Computed values

Within DFT-LDA, ordered Mg0.5Cd0.5O (space group R3m) is found to have a lowest optical phonon at the zone centre (negative if imaginary) of 84.24 cm⁻¹.